Computed values

Within vdW-DF3-opt1, Pd$_{8}$Li in I4/mmm, no. 139 is found to have a volume per atom of 14.5 Å^3/atom.
W$_{2}$Rh$_{3}$Pt$_{3}$ in Pm, no. 6 was studied in r²SCAN, where its volume per atom equals 14.7 Å^3/atom.